At the r²SCAN level, Cl3 H2 K1 (C2/c, #15) shows a calculated Eg (direct) of 6.21 eV. At the r²SCAN level, Ba1 Cu3 F9 (Amm2, #38) shows a calculated Eg (direct) of 0.50 eV. According to HSE, Ba1 S4 Sn3 (Pm, #6) has a calculated Eg (direct) of 1.27 eV, a calculated SOC-corrected band gap of 1.21 eV and a calculated direct gap Eg,dir with spin-orbit coupling included of 1.21 eV. According to HSE, Hg1 I6 Ti2 (C2/m, #12) has a calculated Eg (direct) of 1.61 eV and a calculated SOC-corrected band gap of 1.36 eV. According to r2SCAN+rVV10, C₁₁H₁₄N₂O₄ (P2₁, #4) has a calculated Eg (direct) of 2.13 eV. At the HSE level, Br6 Gd1 Li1 Rb2 (Fm-3m, #225) shows a calculated Eg (direct) of 5.09 eV. According to HSE, Ba1 Cd1 Ge1 S4 (Fdd2, #43) has a calculated Eg (direct) of 3.79 eV and a calculated SOC-corrected band gap of 3.76 eV. In experiments on it, the band gap is 2.58 eV (orthorhombic). According to LAK, SrZrO3 (Pnma) (on the r2SCAN structure) has a calculated Eg (direct) of 4.45 eV.